{"compound": "cubic ZrSb", "space_group": "P2_13", "method": "phonons alone in r2SCAN, at 300 K", "electronic mean free path ℓ at T = 300 K calculated with r²SCAN [nm]": 8.4}
{"compound": "tetragonal CuZrSi", "space_group": "P4/nmm", "method": "phonons alone in r2SCAN, at 300 K", "electronic mean free path ℓ at T = 300 K calculated with r²SCAN [nm]": 12.2}
{"compound": "cubic Zr3CaAs4", "space_group": "Pm-3m", "method": "phonons alone in r2SCAN, at 300 K", "electronic mean free path ℓ at T = 300 K calculated with r²SCAN [nm]": 5.2}
{"compound": "hexagonal Pd5Sr", "space_group": "P6/mmm", "method": "phonons alone in r2SCAN, at 300 K", "electronic mean free path ℓ at T = 300 K calculated with r²SCAN [nm]": 6.4}